Computed values

r²SCAN predicts that tetragonal Al8FeY2 (#123) has a largest sphere-integrated spin magnetic moment of 1.67 Bohr magnetons.
r²SCAN predicts that monoclinic Cu3SnP4O16 (#6) has a largest sphere-integrated spin magnetic moment of 0.63 Bohr magnetons.
r²SCAN predicts that hexagonal MnHfB4 (#191) has a largest sphere-integrated spin magnetic moment of 2.88 Bohr magnetons.
r²SCAN predicts that monoclinic Ir6Ba7O19 (#12) has a largest sphere-integrated spin magnetic moment of 0.28 Bohr magnetons.